Simulation summary

| Crystal | Symmetry | Case | Method | Remark | Result |
|---|---|---|---|---|---|
| ordered Mg₀.₅Hg₀.₅Se | No. 8 | - | r²SCAN | - | volume 27.9 Å³/atom |
| Tl2DyGaI6 | R3 | - | r²SCAN+rVV10 | 4f levels left out | energy above hull 68 meV/atom; density 5.50 g/cm³; formation energy with spin-orbit coupling -0.916 eV/atom |
| Ca2Pt4Ga3Sb | P-4m2 | - | r²SCAN | - | resistivity times mean free path along worst axis 37.2 ×10⁻¹⁶ Ω m² |
| C₆H₅ClN₆ | No. 7 | - | r²SCAN+rVV10 | - | distance to the next valence band 0.00 eV |
| SrCu₂Se₆ | No. 58 | - | r²SCAN+rVV10 | - | density 5.49 g/cm³; energy above competing phases 85 meV/atom; cohesive energy 3.48 eV/atom; states at Fermi level 0.36 per eV per atom |
| orthorhombic K₂S₃ (110) on top of cubic GeTe (111) | - | - | r²SCAN+rVV10 | - | work of separation 0.373 J/m²; shortest distance across 2.47 Å; interface dipole -1.03 eV |
| Mg₂ZnN₂ | No. 139 | conduction electrons | r²SCAN with spin–orbit coupling | The undoped crystal's own electrons and holes change the coefficient by 10 μV/K or more up to 10¹⁸ per cm³ at 600 K and up to 10¹⁹ at 900 K, and the second set's often at heavier doping and lower temperature too. Those values hang on the gap, and on giving electrons and holes the same relaxation time. r2SCAN usually makes a gap too narrow. HSE06 gives these bands a gap of 1.33 eV | Seebeck coefficient at 900 K (doping 1e+18 per cm³) -190 μV/K; Seebeck coefficient at 900 K (doping 1e+19 per cm³) -380 μV/K; Seebeck coefficient at 900 K (doping 1e+20 per cm³) -268 μV/K; Seebeck coefficient at 900 K (doping 1e+21 per cm³) -108 μV/K |
| ordered SnMoS₂.₅Se₁.₅ | No. 8 | freestanding sheet, layer count 1 | HSE06+D3 | - | cleavage energy 0.27 J/m2 |
| β-GaS | P63/mmc | - | r²SCAN | - | band edge's slope at 300 K (conduction edge at a fixed lattice) -0.34 meV/K; band edge's zero point shift (conduction edge at a fixed lattice) -67 meV; band edge's shift at 300 K (conduction edge at a fixed lattice) -136 meV |
| CaLaAl₃O₇ | No. 4 | conduction electrons | r²SCAN with spin–orbit coupling | - | Seebeck coefficient at 900 K (doping 1e+18 per cm³) -559 μV/K; Seebeck coefficient at 900 K (doping 1e+19 per cm³) -362 μV/K; Seebeck coefficient at 900 K (doping 1e+20 per cm³) -175 μV/K; Seebeck coefficient at 900 K (doping 1e+21 per cm³) -35 μV/K |
| cubic IrP₃ (110) on top of cubic Li₂S (110) | - | - | r²SCAN+rVV10 | - | work of separation 1.10 J/m²; shortest distance across 2.46 Å; interface dipole 1.05 eV |
| Zn₂Sc₃InO₈ | No. 166 | - | MACE-MPA-0 (machine-learned potential) | - | shear modulus (Hill average) 64.07 GPa; Young's modulus (Hill average) 168.2 GPa; elastic constant C11 251.6 GPa; elastic constant C12 109.5 GPa; elastic constant C13 95.05 GPa; elastic constant C33 243.9 GPa |
| Co₂PdRhO₆ | No. 146 | - | r²SCAN+U | - | hole mass (in the ab plane) 3.6 m_e; hole mass (along c) 1.4 m_e |
| NbCoNi | No. 63 | - | HSE | - | bulk modulus 238 GPa |
| AgPt₄Se₈ | No. 216 | - | r²SCAN | metallic, and in good metals electrons carry most of the heat | bulk over shear modulus 2.93; longitudinal sound speed 3.35 km/s; transverse sound speed 1.62 km/s; mean sound speed 1.82 km/s; Debye temperature 190 K; minimum lattice thermal conductivity 0.45 W/(m K) |
| AlV3O6 | C2 | - | r²SCAN+U | - | electron mass (along b) 4.7 m_e |
| C₂H₈ClNS | No. 14 | - | r²SCAN+rVV10 | - | distance to the next valence band 0.00 eV |
| Mg₂Au₂Zn | No. 71 | - | r²SCAN | - | elastic constant (C44) 19.4 GPa; elastic constant (C55) 10.6 GPa; elastic constant (C66) 44.3 GPa |
| Cu₂WO₄ | No. 2 | - | HSE | - | formation energy -1.39 eV/atom |
| Ba₂Ti₆O₁₁N₂ | No. 8 | - | r²SCAN | signs depend on the cell's orientation | Pockels coefficient (r13) 5.18 pm/V; Pockels coefficient (r33) 4.09 pm/V; Pockels coefficient (r62) -2.66 pm/V; Pockels coefficient (r51) 1.79 pm/V; Pockels coefficient (r53) -1.62 pm/V; Pockels coefficient (r11) 0.92 pm/V |
| orthorhombic CaGeO₃ perovskite | - | point defect Al_{Ge} | r²SCAN with HSE06 band edges | - | transition level above valence band (0/-1) 0.87 eV; transition level below conduction band (0/-1) 3.01 eV |
| InB₄PSb₄ | No. 82 | - | r²SCAN | - | volume 19.1 Å³/atom |
| NaCrU₂O₈ | No. 65 | - | r²SCAN+U shifted to the HSE06 gap | - | refractive index at 589 nm (along a) 2.38; refractive index at 589 nm (along b) 2.07; refractive index at 589 nm (along c) 2.40 |
| Mg2RhSi2 | P4/mbm | - | r²SCAN | - | field gradient Vzz (Si) 3.25 ×10²¹ V/m²; field gradient's asymmetry (Si) 0.74 |
| AgAlTe2 | I-42d | +0.8% uniaxial strain along [110] | r²SCAN | - | lowest optical phonon at the zone centre (negative if imaginary) 31.74 cm⁻¹; mean electronic relative permittivity 7.572; long-wavelength refractive index (mean over directions) 2.752 |
| Y₄GeO₈ | No. 62 | (110)-oriented surface, outermost layer O, subsurface YO, O and 2 O | r²SCAN | - | filled surface states above valence top 1.06 eV; empty surface states below conduction bottom 1.24 eV; tensile surface stress averaged over directions 0.2 N/m |
| Ta₂MoO₆ | No. 136 | - | r²SCAN+U | - | bulk over shear modulus 2.43; longitudinal sound speed 6.39 km/s; transverse sound speed 3.29 km/s; mean sound speed 3.69 km/s; Debye temperature 480 K; minimum lattice thermal conductivity 1.4 W/(m K) |
| ScHI₂ | No. 160 | - | PET-OMat-S+D3(BJ) (machine-learned potential) | - | volume 22.9 Å³/atom |
| rhombohedral KLuS₂ (10-14) on top of tetragonal KrF₂ (112) | - | - | r²SCAN+rVV10 | - | work of separation 0.95 J/m²; shortest distance across 1.94 Å; interface dipole -2.63 eV |
| In₄B₆O₁₅ | No. 146 | free holes | HSE06 with spin–orbit coupling | - | highest power factor over relaxation time (300 K) 9.0 ×10¹⁰ W/(m K² s); highest power factor over relaxation time (600 K) 12 ×10¹⁰ W/(m K² s); highest power factor over relaxation time (900 K) 12 ×10¹⁰ W/(m K² s) |
| RbKPtC₂ | No. 156 | - | r²SCAN | - | formation energy -0.17 eV/atom |
| CrCo₈ | No. 139 | uniaxially strained by +0.8% along [100] | GGA-PBEsol | doubtful | lattice constant c 3.453 Å; density 9.213 g/cm³; mean distance to the nearest neighbour 2.452 Å; shortest distance from Co to its first shell of neighbours 2.451 Å; longest distance from Co to its first shell of neighbours 2.474 Å; mean transverse strain -0.202 % |